Simulation summary

SrAg₂Te₂ (strontium silver telluride) [I4/mmm] was studied in vdW-DF3-opt2, where its unit cell volume (Z = 2) equals 272.1 Å³ and its volume per atom equals 27.21 Å³.
Within DFT-LDA, Zr₅Sn₃ intermetallic [P6₃/mcm] is found to have a volume of the conventional unit cell of 345.0 Å³, a number of atoms in the cell of 16 and a volume per atom of 21.56 Å³.
Within DFT (PBEsol), TiVMoGa4 [I-4m2] is found to have a unit-cell volume of 209.4 Å³ and a number of atoms in the cell of 14.
ScTi2Al5 [I4/mmm] was studied in r2SCAN meta-GGA, where its unit cell volume equals 266.2 Å³ and its number of formula units Z equals 2.
Within PET-MAD-S 1.6 (machine-learned potential), FrK₂Ag₃Sb₂ (francium potassium silver antimonide) [R3̄m] is found to have a volume of the unit cell (hexagonal axes, 24 atoms) of 810.1 Å³ and a volume per atom of 33.75 Å³.
Within PBE+D3(BJ), Hf3ZrTeS4Se3 [Cm] is found to have a unit cell volume of 570.6 Å³ and a number of formula units Z of 2.
Within HSE06 hybrid DFT, HgZn₃STe₃ [R3m] is found to have a cell volume (hexagonal axes) of 675.9 Å³ and a number of formula units Z of 3.
Within MS-PBEl, Cs2MgCl4 [I4/mmm] is found to have a unit cell volume (14 atoms) of 472.9 Å³ and a volume per atom of 33.78 Å³.
Within r2SCAN+rVV10, GaAlSe3 [Pnma] is found to have a cell volume V of 477.8 Å³, a number of atoms in the cell of 20 and a volume per atom of 23.89 Å³.
Cs₂SiF₆ (cesium hexafluorosilicate) [Fm3̄m] was studied in DFT (PBEsol), where its cell volume equals 693.4 Å³ and its number of atoms in the cell equals 36.
Within SevenNet-l3i5 (machine-learned potential), RbAlO2 [I-42d] is found to have a volume of the unit cell (Z = 4) of 255.8 Å³.
Within SevenNet-l3i5 (machine-learned potential), V₂WTiO₈ (vanadium tungsten titanium oxide) [Pm] is found to have a cell volume V (12 atoms) of 132.5 Å³ and a volume per atom of 11.04 Å³.
Within r2SCAN meta-GGA, CuGaSTe [Cc] is found to have a unit cell volume of 361.8 Å³ and a number of formula units Z of 4.
Within r2SCAN meta-GGA, Ag3Bi [P63/mmc] is found to have a unit cell volume (8 atoms) of 164.3 Å³.
Within r2SCAN+rVV10, La(CN₂)Cl [P2₁/m] is found to have a conventional cell volume (Z = 2) of 158.4 Å³.
In₃P₂As [P3m1] was studied in DFT-LDA, where its unit-cell volume (Z = 1) equals 154.0 Å³.
Within r2SCAN meta-GGA, Y₂GaSi (yttrium gallium silicide) [Amm2] is found to have a cell volume (Z = 2) of 182.2 Å³.
Within WC, MgS₂ (magnesium sulfide) [R3̄m] is found to have a volume of the unit cell (hexagonal axes, Z = 3) of 182.9 Å³ and a volume per atom of 20.32 Å³.
Within r2SCAN meta-GGA, Cu₇Se₄ (copper selenide) [P4̄3m] is found to have a unit cell volume of 185.6 Å³ and a number of atoms in the cell of 11.
Gd₂B (gadolinium boride) [R3̄m] was studied in r2SCAN meta-GGA, where its unit cell volume (hexagonal axes) equals 228.7 Å³ and its number of formula units Z equals 3.
Within PET-OMat-S+D3(BJ) (machine-learned potential), MoSSe [Pmma] is found to have a unit-cell volume (12 atoms) of 222.9 Å³ and a volume per atom of 18.57 Å³.
Within DFT (PBE), UPtGa₂ intermetallic [Cmcm] is found to have a unit-cell volume of 299.0 Å³ and a number of atoms in the cell of 16.
SiC (silicon carbide) [P3m1] was studied in DFT (PBEsol), where its conventional cell volume equals 103.4 Å³ and its number of atoms in the cell equals 10.
Within DFT (PBEsol), cubic barium disilicide is found to have a cell volume (12 atoms) of 295.8 Å³ and a volume per atom of 24.65 Å³.